First-principles data

Task: estimate the r2SCAN+rVV10 result for monoclinic Sr2SbO2Te2 in C2/m.
Answer: unit-cell volume (14 atoms) 344.4 Å³

Q: What does PET-OMAD-S (machine-learned potential) give for BaBi in P-6m2?
A: The conventional cell volume (4 atoms) is 175.3 Å³.

Task: estimate the r2SCAN result for In5Al2As4P3 in R3m.
Answer: unit-cell volume (hexagonal axes, 42 atoms) 1077 Å³ and volume per atom 25.65 Å³

Q: What does PET-OMat-S (machine-learned potential) give for tetragonal Cs2TcBr4I2 in I4/mmm?
A: The unit cell volume is 735.4 Å³ and the number of formula units Z is 2.

Task: estimate the r2SCAN result for PtS in P42/m.
Answer: unit cell volume 275.3 Å³ and number of atoms in the cell 16

Task: estimate the r2SCAN result for orthorhombic Hf5Al in Cmmm.
Answer: cell volume 252.0 Å³ and number of formula units Z 2

Q: What does PBEsol give for rhombohedral YSc2In2N5 in R-3m?
A: The volume of the unit cell (hexagonal axes, 30 atoms) is 369.0 Å³.

Q: What does PET-OMat-S (machine-learned potential) give for rhombohedral ordered HgSe0.5Te0.5 in R3m?
A: The unit cell volume (hexagonal axes) is 406.8 Å³ and the number of atoms in the cell is 12.

Task: estimate the PBEsol result for hexagonal Be3In in P-6m2.
Answer: cell volume V (Z = 1) 52.96 Å³

Q: What does PBEsol give for rhombohedral MgGeTe2 in R-3m?
A: The volume of the conventional unit cell (hexagonal axes) is 312.5 Å³ and the number of formula units Z is 3.

Task: estimate the r2SCAN result for monoclinic Hf2TaO5N in P2_1/c.
Answer: unit-cell volume (Z = 4) 406.1 Å³

Task: estimate the PBEsol result for PdPb in Pnma.
Answer: cell volume V (Z = 4) 164.6 Å³

Q: What does PBEsol give for La2GeTiO6 in R-3?
A: The volume of the unit cell (hexagonal axes) is 394.9 Å³ and the number of atoms in the cell is 30.

Task: estimate the HSE06 result for InAuSb2 in P-4m2.
Answer: volume of the conventional unit cell (Z = 2) 252.9 Å³ and volume per atom 31.61 Å³

Task: estimate the r2SCAN result for orthorhombic PbCd2Te3 in Imm2.
Answer: unit-cell volume (Z = 2) 470.2 Å³

Q: What does PBE give for hexagonal SmNiP in P6_3/mmc?
A: The conventional cell volume is 213.6 Å³ and the number of formula units Z is 4.

Task: estimate the PBEsol result for CoFe2Ni5 in Cmmm.
Answer: cell volume V (Z = 2) 169.2 Å³

Task: estimate the PET-OMAD-S (machine-learned potential) result for Ru3Rh in Pm-3m.
Answer: cell volume 53.50 Å³ and number of formula units Z 1

Task: estimate the BEEF-vdW result for tetragonal TlInTe2 in I4/mcm.
Answer: unit cell volume 576.3 Å³ and number of atoms in the cell 16

Task: estimate the r2SCAN result for Ga2Ge7 in R-3m.
Answer: cell volume (hexagonal axes) 2435 Å³, number of atoms in the cell 108 and volume per atom 22.55 Å³

Task: estimate the SevenNet-l3i5+D3(BJ) (machine-learned potential) result for rhombohedral ZrSi4C5 in R3m.
Answer: cell volume V (hexagonal axes) 342.1 Å³ and number of formula units Z 3

Q: What does PET-OMat-S (machine-learned potential) give for orthorhombic BaCo2CO in Fmmm?
A: The unit cell volume is 699.7 Å³, the number of atoms in the cell is 40 and the volume per atom is 17.49 Å³.

Q: What does r2SCAN give for Ni2MgSn in Fm-3m?
A: The unit cell volume is 228.2 Å³ and the number of atoms in the cell is 16.

Task: estimate the PET-OMAD-S (machine-learned potential) result for tetragonal AlAg in P4/mmm.
Answer: conventional cell volume 32.24 Å³ and number of formula units Z 1